Calculated properties

non-crystalline Al0.61La0.25Ti0.14Ox was studied in r2SCAN+rVV10 (remark: a learned potential made the glass), where its harmonic phonon specific heat at 500 K equals 0.665 J/(g K) and its harmonic phonon specific heat at 600 K equals 0.693 J/(g K).

non-crystalline tin zinc indium oxide (Sn0.49Zn0.26In0.25O1.615) was studied in r2SCAN+rVV10 (remark: a learned potential made the glass), where its harmonic phonon specific heat at 500 K equals 0.453 J/(g K) and its harmonic phonon specific heat at 600 K equals 0.467 J/(g K).

non-crystalline B0.118C0.882:H (15 at.% H, 2.943 g/cm3) was studied in r2SCAN+rVV10 (remark: a learned potential made the glass; the glass is under strong stress), where its harmonic phonon specific heat at 500 K equals 1.34 J/(g K) and its harmonic phonon specific heat at 600 K equals 1.55 J/(g K).

Within r²SCAN, a-Co–Cr–B (57 at.% Co, 30 at.% Cr and 13 at.% B) (remark: a learned potential made the glass) is found to have a harmonic phonon specific heat at 100 K of 0.234 J/(g K), a harmonic phonon specific heat at 150 K of 0.329 J/(g K), a harmonic phonon specific heat at 200 K of 0.382 J/(g K), a harmonic phonon specific heat at 250 K of 0.414 J/(g K), a harmonic phonon specific heat at 300 K of 0.435 J/(g K) and a harmonic phonon specific heat at 400 K of 0.458 J/(g K).

Within r2SCAN+rVV10, non-crystalline Si0.71B0.29Ox (remark: a learned potential made the glass; the cells have voids) is found to have a harmonic phonon specific heat at 500 K of 1.02 J/(g K) and a harmonic phonon specific heat at 600 K of 1.10 J/(g K).

Within r2SCAN+rVV10, non-crystalline Zr0.53Al0.47Ox (remark: a learned potential made the glass) is found to have a harmonic phonon specific heat at 500 K of 0.671 J/(g K) and a harmonic phonon specific heat at 600 K of 0.699 J/(g K).

Within r²SCAN, amorphous Zr78Si22 (remark: a learned potential made the glass) is found to have a harmonic phonon specific heat at 500 K of 0.315 J/(g K) and a harmonic phonon specific heat at 600 K of 0.317 J/(g K).

Within r2SCAN+rVV10, non-crystalline Si0.263C0.442N0.295:H (5 at.% H, 2.903 g/cm3) (remark: a learned potential made the glass; the alloy has partly unmixed) is found to have a harmonic phonon specific heat at 100 K of 0.142 J/(g K), a harmonic phonon specific heat at 150 K of 0.293 J/(g K), a harmonic phonon specific heat at 200 K of 0.446 J/(g K), a harmonic phonon specific heat at 250 K of 0.589 J/(g K), a harmonic phonon specific heat at 300 K of 0.716 J/(g K) and a harmonic phonon specific heat at 400 K of 0.922 J/(g K).

non-crystalline Al0.57Si0.2B0.16Sr0.07Ox was studied in r2SCAN+rVV10 (remark: a learned potential made the glass), where its harmonic phonon specific heat at 500 K equals 0.954 J/(g K) and its harmonic phonon specific heat at 600 K equals 1.01 J/(g K).

Within r²SCAN, a-Fe–Ta–B (56 at.% Fe, 20 at.% Ta and 24 at.% B) (remark: a learned potential made the glass) is found to have a harmonic phonon specific heat at 500 K of 0.334 J/(g K) and a harmonic phonon specific heat at 600 K of 0.341 J/(g K).

Within r2SCAN+rVV10, amorphous Ge48In11S25Se16 (remark: a learned potential made the glass) is found to have a harmonic phonon specific heat at 100 K of 0.235 J/(g K), a harmonic phonon specific heat at 150 K of 0.290 J/(g K), a harmonic phonon specific heat at 200 K of 0.319 J/(g K), a harmonic phonon specific heat at 250 K of 0.334 J/(g K), a harmonic phonon specific heat at 300 K of 0.343 J/(g K) and a harmonic phonon specific heat at 400 K of 0.353 J/(g K).

amorphous Si54B46 oxide was studied in r2SCAN+rVV10 (remark: a learned potential made the glass), where its harmonic phonon specific heat at 500 K equals 1.06 J/(g K) and its harmonic phonon specific heat at 600 K equals 1.14 J/(g K).